Simulation summary

Within r2SCAN+rVV10, the point defect V_Mg⁰ in ZnMgSe2 [I-42d] (at the Mg-rich extreme) is found to have a total magnetic moment change ΔM of 0.0 Bohr magnetons.
The point defect V_Ba⁰ in PbBaSi2O6 [Cmcm] (at the Ba-rich extreme) was studied in r²SCAN, where its total magnetic moment change ΔM equals 2 Bohr magnetons.